First-principles data

Within r2SCAN+rVV10, CsAgSn in P4/nmm is found to have a unit cell volume of 210.8 Å³, a number of atoms in the cell of 6 and a volume per atom of 35.14 Å³.
Within DFT-LDA, ordered Ti₀.₅Zr₀.₅Si₂ in Amm2 is found to have a volume of the conventional unit cell of 178.2 Å³ and a number of atoms in the cell of 12.
Ga₄SnSb₂Te in I-42m was studied in r²SCAN, where its cell volume (16 atoms) equals 470.3 Å³.
spinel ZnAl₂Se₄ was studied in GAM, where its unit cell volume (56 atoms) equals 1261 Å³.
RbSr₂TaO₅ in Immm was studied in r2SCAN+rVV10, where its cell volume equals 286.2 Å³ and its number of formula units Z equals 2.
Within r²SCAN, Sr₂CaPd₄Ga₃ in P-4m2 is found to have a volume of the conventional unit cell of 214.8 Å³ and a number of atoms in the cell of 10.
Within HSE, Cd4As5P3 in P1 is found to have a volume of the conventional unit cell of 312.7 Å³, a number of formula units Z of 1 and a volume per atom of 26.06 Å³.
Within r2SCAN+rVV10, NiSeCl in Pmmn is found to have a unit cell volume (6 atoms) of 115.0 Å³.
Within r2SCAN+rVV10, CsTlOsCl₆ in C2 is found to have a unit cell volume of 616.3 Å³ and a number of formula units Z of 2.
Within GGA-PBEsol, Hf10NiPd in C2/m is found to have a cell volume V (Z = 2) of 474.2 Å³ and a volume per atom of 19.76 Å³.
Within GGA-PBE, Cu₂Ga₂SSe₃ in C2 is found to have a volume of the conventional unit cell of 350.7 Å³ and a number of formula units Z of 2.
Within r2SCAN+rVV10, PbZn2SeTe2 in P3m1 is found to have a unit cell volume (Z = 1) of 148.7 Å³.
Within PET-MAD-S 1.6+D3(BJ) (machine-learned potential), C₂₂I₁₄ in C2/m is found to have a unit-cell volume of 1721 Å³ and a number of formula units Z of 2.
BaAl₂SnO₆ in P4/mmm was studied in GGA-PBE, where its cell volume V equals 111.4 Å³ and its number of atoms in the cell equals 10.
Cd₈Be₈O₁₅Se in C2 was studied in r2SCANh, where its unit cell volume (64 atoms) equals 692.5 Å³.
Cd3ZnS4 in Cm was studied in Stillinger-Weber (force field), where its conventional cell volume equals 376.2 Å³, its number of formula units Z equals 2 and its volume per atom equals 23.51 Å³.
Within GGA-PBEsol, CeIrPt in Imma is found to have a unit cell volume of 217.3 Å³ and a number of formula units Z of 4.
Within r²SCAN, W₂CGe in R3m is found to have a unit cell volume (hexagonal axes, Z = 3) of 158.6 Å³.
La₆GdSe₈ in Fm-3m was studied in HSE, where its conventional cell volume equals 1774 Å³ and its number of atoms in the cell equals 60.
Within HSE, NbW₃CN₃ in Pmm2 is found to have a unit cell volume of 81.85 Å³ and a number of formula units Z of 1.
Within GGA-PBEsol, Hg2Mg4SSe5 in Cm is found to have a volume of the conventional unit cell (24 atoms) of 634.7 Å³ and a volume per atom of 26.45 Å³.
Si₃As₄Te₁₂ in I-43d was studied in r2SCAN+rVV10, where its unit cell volume equals 3223 Å³ and its number of atoms in the cell equals 76.
FeMoB2 in Amm2 was studied in SevenNet-0 (machine-learned potential), where its volume of the unit cell equals 75.67 Å³ and its number of atoms in the cell equals 8.
Within GGA-PBEsol, Sc₃CuZn₂CdSi₂ in Amm2 is found to have a unit cell volume (Z = 2) of 298.6 Å³.
Within optB86b-vdW, ScSbS₃ in C2/m is found to have a cell volume of 458.2 Å³ and a number of formula units Z of 4.
TmAg₂AsS₄ in Cm was studied in r2SCAN+rVV10, where its volume of the unit cell equals 322.1 Å³, its number of atoms in the cell equals 16 and its volume per atom equals 20.13 Å³.
Within MACE-MPA-0 (machine-learned potential), Sc₄O₃ in I4/mmm is found to have a unit cell volume (14 atoms) of 184.6 Å³.
CsNaInBi in R3m was studied in GGA-PBEsol, where its volume of the conventional unit cell (hexagonal axes, Z = 3) equals 484.5 Å³.
NaGaSe₂ in I4/mcm was studied in GGA-PBEsol, where its unit cell volume equals 358.7 Å³ and its number of atoms in the cell equals 16.
NdFeO₃ perovskite was studied in r²SCAN, where its unit cell volume (Z = 4) equals 237.0 Å³ and its volume per atom equals 11.85 Å³.
Within GGA-PBE, NiIr3Ge2Si2 in Fmm2 is found to have a unit cell volume (Z = 4) of 451.0 Å³.
Cu₃AlO₆ in P2/m was studied in r²SCAN, where its conventional cell volume (Z = 1) equals 96.90 Å³.